First-principles data

Crystal & Space group & Method & Result \\
\hline
Ba4SnSb & I41/amd & r2SCAN & ħω_p 1.86 eV; √⟨v_F²⟩ 4.65 ×10⁵ m/s; ρ·λ 72.0 ×10⁻¹⁶ Ω m²; minimum unscreened plasma frequency 1.78 eV; highest plasma frequency ωp in any direction 1.90 eV; best-axis ρλ 69.8 ×10⁻¹⁶ Ω m² \\
GaNi2Ca & #166 & r2SCAN & ħω_p 5.20 eV; √⟨v_F²⟩ 5.38 ×10⁵ m/s; ρ·λ 10.3 ×10⁻¹⁶ Ω m²; minimum unscreened plasma frequency 2.63 eV; highest plasma frequency ωp in any direction 6.09 eV; best-axis ρλ 7.64 ×10⁻¹⁶ Ω m² \\
Pt4Ca2Ge3 & #64 & r2SCAN & ħω_p 4.02 eV; √⟨v_F²⟩ 4.95 ×10⁵ m/s; ρ·λ 16.4 ×10⁻¹⁶ Ω m²; minimum unscreened plasma frequency 3.97 eV; highest plasma frequency ωp in any direction 4.05 eV; best-axis ρλ 15.9 ×10⁻¹⁶ Ω m² \\
SnGaV4C2 & #187 & r2SCAN & ħω_p 3.36 eV; √⟨v_F²⟩ 3.03 ×10⁵ m/s; ρ·λ 14.7 ×10⁻¹⁶ Ω m²; minimum unscreened plasma frequency 1.84 eV; highest plasma frequency ωp in any direction 3.90 eV; best-axis ρλ 11.0 ×10⁻¹⁶ Ω m² \\
Au7K4Ge2 & #166 & r2SCAN & ħω_p 2.58 eV; √⟨v_F²⟩ 5.27 ×10⁵ m/s; ρ·λ 42.7 ×10⁻¹⁶ Ω m²; minimum unscreened plasma frequency 2.20 eV; highest plasma frequency ωp in any direction 3.20 eV; best-axis ρλ 29.7 ×10⁻¹⁶ Ω m² \\
TiMn2AlC2 & P63/mmc & r2SCAN & ħω_p 2.73 eV; √⟨v_F²⟩ 2.69 ×10⁵ m/s; ρ·λ 21.7 ×10⁻¹⁶ Ω m²; minimum unscreened plasma frequency 0.93 eV; highest plasma frequency ωp in any direction 3.28 eV; best-axis ρλ 15.6 ×10⁻¹⁶ Ω m² \\
Zn4Sr3 & #71 & r2SCAN & ħω_p 4.00 eV; √⟨v_F²⟩ 4.34 ×10⁵ m/s; ρ·λ 15.7 ×10⁻¹⁶ Ω m²; minimum unscreened plasma frequency 3.39 eV; highest plasma frequency ωp in any direction 4.52 eV; best-axis ρλ 13.2 ×10⁻¹⁶ Ω m² \\
Ca2NiPt3Al4 & P-4m2 & r2SCAN & ħω_p 4.31 eV; √⟨v_F²⟩ 5.17 ×10⁵ m/s; ρ·λ 14.7 ×10⁻¹⁶ Ω m²; minimum unscreened plasma frequency 3.49 eV; highest plasma frequency ωp in any direction 4.67 eV; best-axis ρλ 12.0 ×10⁻¹⁶ Ω m² \\
MgNi4Sb & F-43m & r2SCAN & ħω_p 3.17 eV; √⟨v_F²⟩ 2.51 ×10⁵ m/s; ρ·λ 12.6 ×10⁻¹⁶ Ω m² \\
SnTiAu2 & #123 & r2SCAN & ħω_p 2.63 eV; √⟨v_F²⟩ 3.17 ×10⁵ m/s; ρ·λ 29.3 ×10⁻¹⁶ Ω m²; minimum unscreened plasma frequency 2.44 eV; highest plasma frequency ωp in any direction 2.97 eV; best-axis ρλ 20.6 ×10⁻¹⁶ Ω m² \\
Al7CuCa2 & #115 & r2SCAN & ħω_p 4.25 eV; √⟨v_F²⟩ 8.13 ×10⁵ m/s; ρ·λ 23.2 ×10⁻¹⁶ Ω m²; minimum unscreened plasma frequency 1.71 eV; highest plasma frequency ωp in any direction 5.07 eV; best-axis ρλ 16.7 ×10⁻¹⁶ Ω m² \\
Au2Ag & #62 & r2SCAN & ħω_p 7.43 eV; √⟨v_F²⟩ 11.9 ×10⁵ m/s; ρ·λ 11.2 ×10⁻¹⁶ Ω m²; minimum unscreened plasma frequency 6.88 eV; highest plasma frequency ωp in any direction 7.70 eV; best-axis ρλ 10.6 ×10⁻¹⁶ Ω m² \\
MgRuGe & P4/nmm & r2SCAN & ħω_p 2.90 eV; √⟨v_F²⟩ 4.29 ×10⁵ m/s; ρ·λ 26.2 ×10⁻¹⁶ Ω m²; minimum unscreened plasma frequency 1.23 eV; highest plasma frequency ωp in any direction 3.45 eV; best-axis ρλ 18.7 ×10⁻¹⁶ Ω m² \\
Sc2Zr4Ti & R3m & r2SCAN & ħω_p 2.78 eV; √⟨v_F²⟩ 2.60 ×10⁵ m/s; ρ·λ 18.2 ×10⁻¹⁶ Ω m²; minimum unscreened plasma frequency 1.91 eV; highest plasma frequency ωp in any direction 3.12 eV; best-axis ρλ 14.7 ×10⁻¹⁶ Ω m² \\
Pt4Sr2Si2As & #119 & r2SCAN & ħω_p 2.86 eV; √⟨v_F²⟩ 4.50 ×10⁵ m/s; ρ·λ 29.6 ×10⁻¹⁶ Ω m²; minimum unscreened plasma frequency 1.92 eV; highest plasma frequency ωp in any direction 3.23 eV; best-axis ρλ 23.0 ×10⁻¹⁶ Ω m² \\
Zr2Sc4Ge3C3 & #15 & r2SCAN & ħω_p 1.99 eV; √⟨v_F²⟩ 2.63 ×10⁵ m/s; ρ·λ 37.3 ×10⁻¹⁶ Ω m²; minimum unscreened plasma frequency 1.32 eV; highest plasma frequency ωp in any direction 2.27 eV; best-axis ρλ 28.6 ×10⁻¹⁶ Ω m² \\